formula & symmetry & case & theory & remark & γ_surf [J/m2] \\
\hline
Ti5Si4 & P41212 & (100) surface, ending in Si over half a plane of Ti and Ti2Si & r²SCAN & - & 2.17 \\
Ca5Pt3 & I4/mcm & (411) surface & r2SCAN+rVV10 & - & 0.86 \\
MgNiO2 & P4/mmm & (001) surface plane & r2SCAN+U & - & 1.15 \\
B4DyMg & Cmmm & (021) surface plane & r²SCAN & - & 2.22 \\
Fe2Ge2SiZr3 & Cmcm & (130) surface plane & r²SCAN & - & 1.56 \\
Pd7Te & Fm-3m & (111) surface plane & r2SCAN+rVV10 & - & 1.48 \\
AlFeH6Li & P31c & (10-10) surface plane, non-spin-polarized & r²SCAN & - & 0.78 \\
MoS2Se2W & P-3m1 & (0001) surface plane & r2SCAN+rVV10 & - & 0.19 \\
wurtzite GaSb & P63mc & (10-12) surface & r²SCAN & may be polar & 0.69 \\
SrMg2Y & P4/mmm & (110) surface, 8.4 Å film & optB88-vdW & doubtful: it includes the strain energy of another functional's geometry & 0.86 \\
Al9DyNi3 & R32 & (10-10) surface plane, non-spin-polarized & r²SCAN & - & 1.63 \\
Bi3S6Y & R-3 & (11-20) surface plane & r2SCAN+rVV10 & - & 0.37 \\
Li2O & P6_3/mmc & (10-10) surface plane & r²SCAN & perhaps lowered by a distortion & 1.97 \\
cubic BaZrO3 & Pm-3m & (210) surface & r²SCAN & - & 1.44 \\
BiILa4O4 & Cmmm & (301) surface plane & r²SCAN & - & 0.79 \\
Y2AlSi & P21/m & (10-1) surface & GGA-PBEsol & - & 0.99 \\